Computed values

When CB electrons in ZnBa2O3 (C2/c) is calculated with r²SCAN + SOC, the max. power factor/τ (T = 300 K) is 2.6 ×10¹⁰ W/(m K² s), the max. power factor/τ (T = 600 K) is 7.2 ×10¹⁰ W/(m K² s) and the max. power factor/τ (T = 900 K) is 13 ×10¹⁰ W/(m K² s).